First-principles data

Calculations on Ba3Lu2O6 (#139) with r²SCAN yield a unit cell volume (22 atoms) of 395.6 Å³.
Calculations on SiGe (#44) with optB86b-vdW yield a cell volume of 263.2 Å³, a number of formula units Z of 6 and a volume per atom of 21.94 Å³.
Calculations on Sc3As2Bi (#164) with HSE06 yield a unit-cell volume of 134.3 Å³, a number of formula units Z of 1 and a volume per atom of 22.38 Å³.
With vdW-DF2, we obtain for Cd3ZnS4 (#215) a cell volume V (8 atoms) of 210.6 Å³ and a volume per atom of 26.33 Å³.
Calculations on TaC (tantalum(IV) carbide) (#186) with PET-OMAD-S (machine-learned potential) yield a unit cell volume of 165.1 Å³ and a number of formula units Z of 6.
Calculations on Ba5SrLa2Fe4O15 (#9) with r²SCAN+U yield a unit cell volume (108 atoms) of 1711 Å³ and a volume per atom of 15.84 Å³.
Calculations on Pb2Sn2SeTe3 (C2/m) with r²SCAN yield a unit cell volume of 515.4 Å³ and a number of formula units Z of 2.
With r²SCAN, we obtain for PbGeSi (#2) a cell volume (Z = 2) of 162.4 Å³.
Calculations on BaCa3O4 (#123) with PBEsol yield a cell volume of 125.6 Å³ and a number of formula units Z of 1.
Calculations on V2Mo3N6 (#193) with r²SCAN yield a cell volume V (22 atoms) of 221.1 Å³.
With SevenNet-l3i5 (machine-learned potential), we obtain for hexagonal MnNiGe (#194) a volume of the unit cell (Z = 2) of 75.29 Å³ and a volume per atom of 12.55 Å³.
Calculations on RuSn2 (#140) with r²SCAN yield a conventional cell volume of 234.8 Å³ and a number of atoms in the cell of 12.
Calculations on 4H-Ge (P63/mmc) with LDA yield a conventional cell volume (8 atoms) of 181.5 Å³.
With PBEsol, we obtain for V3C2 (#167) a unit-cell volume (hexagonal axes, 30 atoms) of 299.6 Å³.
With r²SCAN, we obtain for Lu6Ir2Al (#71) a volume of the unit cell (Z = 4) of 848.9 Å³.
Calculations on BaRu2BP (#107) with HSE06 yield a cell volume V of 186.3 Å³, a number of atoms in the cell of 10 and a volume per atom of 18.63 Å³.